| compound | theory | remark | result |
|---|---|---|---|
| PbHfO3/PbSnO3 on PbHfO3(001) | a dielectric-dependent hybrid + SOC | this method failed a lab check: barrier for electrons | barrier height for electrons going from PbHfO3 to PbSnO3 -0.795 eV |
| β-AlGaO3/β-Al1.5In0.25Ga0.25O3 on β-AlGaO3(001) | a dielectric-dependent hybrid + SOC | - | barrier height for electrons going from β-AlGaO3 to β-Al1.5In0.25Ga0.25O3 -0.070 eV; theoretical band gap Eg of β-AlGaO3 6.349 eV; theoretical band gap Eg of β-Al1.5In0.25Ga0.25O3 6.374 eV |
| In0.25Al0.1875Ga0.5625As/Al0.625Ga0.375As0.875Sb0.125, (001) orientation, at the in-plane lattice constant of GaAs | HSE06 + SOC | - | barrier height for electrons going from In0.25Al0.1875Ga0.5625As to Al0.625Ga0.375As0.875Sb0.125 0.301 eV; barrier height for holes going from In0.25Al0.1875Ga0.5625As to Al0.625Ga0.375As0.875Sb0.125 0.0473 eV; theoretical band gap Eg of In0.25Al0.1875Ga0.5625As 1.26 eV; theoretical band gap Eg of Al0.625Ga0.375As0.875Sb0.125 1.61 eV |
| InAs0.9375Sb0.0625/In0.4375Al0.5625As on In0.9375Ga0.0625As(001) | HSE06 + SOC | - | barrier height for electrons going from InAs0.9375Sb0.0625 to In0.4375Al0.5625As 0.704 eV; barrier height for holes going from InAs0.9375Sb0.0625 to In0.4375Al0.5625As 0.247 eV; theoretical band gap Eg of InAs0.9375Sb0.0625 0.216 eV; theoretical band gap Eg of In0.4375Al0.5625As 1.17 eV |